Simulation summary

## MgAl2Se4 on ZrSe3
r2SCAN+rVV10 with HSE06 band edges results
remark: this method failed a lab check: barrier for holes
VBO (ZrSe3 relative to MgAl2Se4): -0.428 eV

## monoclinic Cs2Li2NpS4 [C2/m]
r2SCAN+rVV10 results
occupied S 3p band center relative to the valence band maximum: -1.69 eV

## BaGdSi4N7 [P63mc]
r2SCAN results
total magnetic moment per atom: 0.54 μ_B/atom

## orthorhombic ZrNi4 [Imma]
r2SCAN results
unscreened plasma frequency: 2.60 eV
RMS Fermi velocity: 2.67 ×10⁵ m/s
product of electrical resistivity ρ and carrier mean free path λ: 22.3 ×10⁻¹⁶ Ω m²
minimum plasma energy ħω_p: 1.89 eV
ħω_p (max): 3.05 eV
figure of merit ρλ along the optimal transport axis: 17.1 ×10⁻¹⁶ Ω m²

## tetragonal Mg2CdZnO4 [P-4m2]
PBEsol+D3(BJ) results
calculated energy band gap: 1.30 eV

## TiNb2Mn3 [P4/mmm], (110) surface, 8.5 Å film
r2SCAN results
remark: doubtful: it includes the strain energy of another functional's geometry
E_surf: 2.32 J/m²

## tetragonal LaY2Pt2 [P4/mbm]
r2SCAN results
400–700 nm absorption cross section per volume of a sphere in water in the small-particle limit: 21 μm²/μm³
700–1350 nm absorption cross section per volume of a sphere in water in the small-particle limit: 5.3 μm²/μm³

## cubic CaFe3Ti4O12 [Im-3]
r2SCAN+U results
electron effective mass: 1.10 m_e

## tetragonal Er2Ti2O5S2 [I4/mmm]
HSE06 results
remark: 4f levels left out
calculated direct band gap: 1.82 eV
measured: band gap = 1.94 eV

## orthorhombic Zr5Sn [Cmmm]
r2SCAN results
optical dielectric constant (real part, 633 nm): 0.67
dielectric loss factor ε″ at 633 nm wavelength: 18

## NaCa3Bi2H [Immm]
LDA results
calculated Eg^dir: 1.184 eV

## HP2-SiS2 [P21/c], (10-1) surface, ending in Si over 4 S
r2SCAN results
position of filled surface states above the valence band edge: 1.13 eV
azimuthally averaged tensile surface stress: 0.0 N/m

## hexagonal SrAg2Al [P63/mmc]
r2SCAN results
400–700 nm absorption cross section per volume of a sphere in water in the small-particle limit: 48 μm²/μm³
700–1350 nm absorption cross section per volume of a sphere in water in the small-particle limit: 4.6 μm²/μm³

## TaMoB2 [Amm2]
LDA results
atomic volume: 10.4 Å3/atom

## tetragonal LiCa2AsO [P4/mmm]
PBEsol results
calculated energy band gap: 0.31 eV

## tetragonal MgCdSi2P4 [I-4], Al_{Si} defect, 2d position, fractional coordinates 0, 0.5, 0.75
r2SCAN with HSE06 band edges results
remark: further charges may be stable
E(1−/1+) - E_VBM: 0.29 eV
E_CBM - E(1−/1+): 1.82 eV

## monoclinic Ag3ClF5 [C2/m]
r2SCAN results
partial DOS of Ag 4d states at EF per eV and Ag atom: 0.32
partial DOS of Cl 3p states at EF per eV and Cl atom: 0.33
partial DOS of F 2p states at EF per eV and F atom: 0.13

## orthorhombic Zr2Co2Zn [Immm]
r2SCAN results
mean Bader effective charge QB of Zr: 1.38 e
mean Bader effective charge QB of Co: -1.18 e
mean Bader effective charge QB of Zn: -0.42 e

## tetragonal BaAuGe3 [I4mm]
r2SCAN results
color coordinate L*: 79
colour parameter a*: 3
CIE 1976 b* coordinate: -1
C*ab: 3

## tetragonal NaBa4Sc2B8O18Cl3 [P42nm]
r2SCAN results
high-frequency dielectric constant: 2.87
frequency of the lowest-lying optic mode at the zone centre: 15 1/cm
frequency of the highest optical mode at the Γ point (LO–TO splitting included): 1432 1/cm
average polar-mode frequency ⟨ω⟩: 99 1/cm

## monoclinic Zn2Sb2O7 [C2/m], ε_[001] = -1.2%, uniaxial
r2SCAN results
uniaxial stress (+ tensile, − compressive): -0.345 GPa

## cubic NbSb [P213]
r2SCAN results
average Bader volume per Nb atom: 16.5 Å^3
average Bader volume per Sb atom: 23.7 Å^3

## Ir3Sn7 [Im-3m]
WC results
N(E) within ~0.4 eV of EF: 0.316 states/eV per atom

## hexagonal Fe3GaSi2 [P6/mmm], +1.6% equibiaxial strain in (0001)
PBEsol results
total magnetic moment per atom: 0.00 μ_B/atom